{"formula": "rhombohedral BaNiGa₂", "sg": "R3̄m", "xc": "r²SCAN", "shear modulus [GPa]": 30.4, "Young's modulus of elasticity [GPa]": 77.9, "negative ratio of transverse to axial strain": 0.28, "density [g/cm³]": 6.15, "B [GPa]": 58.9, "universal anisotropy index A^U": 1.3}